Calculated properties

LiSmCu2P2 (P-3m1) by hybrid DFT (HSE06) → intrinsic carrier conc. (T = 300 K) 2.1e+20 per cm³, intrinsic carrier conc. (T = 600 K) 2.3e+20 per cm³, intrinsic carrier conc. (T = 900 K) 2.6e+20 per cm³